formula; space group; method; result
SnGe5Se2Te4; #8; DFT (LDA); "volume of the unit cell 606.7 Å³; number of formula units Z 2; volume per atom 25.28 Å³"
AuMg; #194; DFT-PBEsol; volume of the conventional unit cell (4 atoms) 81.87 Å³
L12 Fe3Pt; #221; DFT-PBEsol; "unit cell volume (4 atoms) 49.52 Å³; volume per atom 12.38 Å³"
In3Al3P5Bi; #156; MS-B86bl; volume of the unit cell (12 atoms) 299.0 Å³
CaMgO6; #5; DFT-PBEsol; "unit cell volume 169.3 Å³; number of formula units Z 2; volume per atom 10.58 Å³"
CaSiSeO6; P312; r2SCAN+rVV10; "volume of the unit cell 97.91 Å³; number of formula units Z 1"
BaZrTe3; #194; PET-OMat-S (machine-learned potential); "volume of the unit cell 351.0 Å³; number of atoms in the cell 10"
TaV2C2; R-3m; DFT-PBEsol; "conventional cell volume (hexagonal axes) 163.2 Å³; number of atoms in the cell 15; volume per atom 10.88 Å³"
SrGaGeH; #156; DFT-PBEsol; unit cell volume (4 atoms) 74.22 Å³
Sb2TeSe2; #12; r2SCAN+D3(BJ); "unit cell volume 581.4 Å³; number of formula units Z 4"
Hf5TiN6; #12; DFT (r2SCAN); "unit cell volume 271.0 Å³; number of formula units Z 2"
FeRu2In; #166; DFT (r2SCAN); unit cell volume (hexagonal axes, 12 atoms) 177.4 Å³
Au3Ag6In2; #12; DFT (r2SCAN); "unit cell volume 397.4 Å³; number of formula units Z 2"
Zn2SSe; #160; DFT-PBEsol; "conventional cell volume (hexagonal axes) 248.6 Å³; number of formula units Z 3"
SrCu2O2; #141; BEEF-vdW; cell volume V (20 atoms) 311.1 Å³
MnTiO4; I41md; r2SCAN+U; "cell volume V 236.9 Å³; number of formula units Z 4"